DFT results

1. CrTiO4(SO4) [P3, no. 143]: r²SCAN+U bulk elastic modulus 24 GPa